| formula | symmetry | functional | remark | result |
|---|---|---|---|---|
| YSc2In2N5 | I4/mmm | PBEsol | - | conventional cell volume 249.2 Å³; number of atoms in the cell 20 |
| Ga2AlP3 | P3m1, trigonal | GFN1-xTB (tight binding) | - | conventional cell volume 132.7 Å³; number of atoms in the cell 6 |
| Th7N8 | Fm-3m, cubic | r²SCAN | - | conventional cell volume 1096 Å³; number of formula units Z 4 |
| BaNi3Se4 | C2/m, monoclinic | r²SCAN | - | conventional cell volume (16 atoms) 387.5 Å³ |
| LaAu2ZnSn | P4/nmm, tetragonal | r²SCAN | - | conventional cell volume (Z = 2) 227.3 Å³ |
| LiTaO3 | Pnma | PBE | - | conventional cell volume (Z = 4) 214.7 Å³; volume per atom 10.74 Å³ |
| Tl2CdGeTe4 | I-42m, tetragonal | HSE06 | - | conventional cell volume (16 atoms) 526.7 Å³ |
| KNpMoO6 | P-31c | r²SCAN | - | conventional cell volume (18 atoms) 298.8 Å³; volume per atom 16.60 Å³ |
| IrCu3 | P63/mmc | PBEsol | - | conventional cell volume 96.87 Å³; number of atoms in the cell 8 |
| InAl2P2Bi | Imm2, orthorhombic | PBEsol | - | conventional cell volume 304.0 Å³; number of atoms in the cell 12 |
| SrCaAuBi | F-43m, cubic | BEEF-vdW | - | conventional cell volume 495.3 Å³; number of atoms in the cell 16 |
| Cs2Cu3HfF12 | R-3m, rhombohedral | r²SCAN+U | - | conventional cell volume (hexagonal axes) 904.5 Å³; number of formula units Z 3 |
| bcc SF6 | - | r²SCAN+D3(BJ) | doubtful: two programs disagree under rev-vdW-DF2 | conventional cell volume (Z = 2) 184.2 Å³ |
| CsCl-type RhIn | Pm-3m, cubic | MACE-MPA-0 (machine-learned potential) | - | conventional cell volume 33.95 Å³; number of formula units Z 1 |
| Ba3PbSn2O9 | P-3m1, trigonal | PBEsol | - | conventional cell volume 218.2 Å³; number of atoms in the cell 15 |
| WPt3 | R-3m, rhombohedral | r²SCAN | - | conventional cell volume (hexagonal axes, Z = 6) 369.8 Å³ |
| Rh | Fm-3m, cubic | PBE | - | conventional cell volume 56.30 Å³; number of atoms in the cell 4 |
| Ca3ZnN2O | P4/mmm, tetragonal | MACE-MPA-0+D3(BJ) (machine-learned potential) | - | conventional cell volume (7 atoms) 105.6 Å³ |
| TiCo5 | Cmmm, orthorhombic | PET-OMat-S (machine-learned potential) | - | conventional cell volume (Z = 2) 136.7 Å³; volume per atom 11.39 Å³ |
| Ta2NbMo5 | C2/m, monoclinic | PBEsol | - | conventional cell volume (Z = 2) 257.4 Å³ |
| Ba2CN2BrI | Cm | r²SCAN | - | conventional cell volume 410.4 Å³; number of atoms in the cell 14; volume per atom 29.31 Å³ |
| LiMgZrAu | F-43m, cubic | PET-MAD-S 1.6 (machine-learned potential) | - | conventional cell volume 289.1 Å³; number of atoms in the cell 16 |
| Fe2CoNi5 | Pmmm, orthorhombic | SevenNet-0 (machine-learned potential) | - | conventional cell volume 88.40 Å³; number of atoms in the cell 8; volume per atom 11.05 Å³ |
| Eu3Dy2Si3 | I4/mcm, tetragonal | r²SCAN | - | conventional cell volume (160 atoms) 4232 Å³ |